First-principles data

According to r²SCAN, W<sub>2</sub>ZnCuO<sub>8</sub> (#1) (T = 600 K) has a median speed of the phonons responsible for heat conduction along the hardest heat-flow direction of 1.5 km s⁻¹ and a median lifetime of phonons carrying heat along the worst-conducting direction of 3.7 ps.